Computed values

formula  symmetry  theory  vibrational Helmholtz energy A_vib at 50 K [meV atom⁻¹]  vibrational Helmholtz energy A_vib at 100 K [meV atom⁻¹]  vibrational Helmholtz energy A_vib at 200 K [meV atom⁻¹]  vibrational Helmholtz energy A_vib at 298 K [meV atom⁻¹]  vibrational Helmholtz energy A_vib at 600 K [meV atom⁻¹]  vibrational Helmholtz energy A_vib at 1000 K [meV atom⁻¹]
Ga2Ca3Si3O12 garnet  -  DFT (r2SCAN)  83  83  77  65  -4  -148
orthorhombic Cs2AgTaS4 (cesium silver tantalum sulfide)  No. 70  r²SCAN+rVV10  28  20  -7  -45  -203  -472
monoclinic K2Li3FeO4 (potassium lithium iron oxide)  No. 14  r²SCAN+U  62  60  51  33  -57  -232
orthorhombic YOF  No. 62  DFT (r2SCAN)  55  54  44  26  -68  -250
tetragonal ScZrMoO6 (scandium zirconium molybdenum oxide)  No. 102  r²SCAN+U  67  66  58  43  -40  -205
rhombohedral LiHF2  No. 166  DFT (r2SCAN)  103  102  95  81  7  -139
trigonal YAgTe2 (yttrium silver telluride)  No. 156  r²SCAN+rVV10  17  9  -22  -65  -240  -532
monoclinic MoF5 (molybdenum fluoride)  No. 12  r²SCAN+U+rVV10  57  54  40  17  -91  -289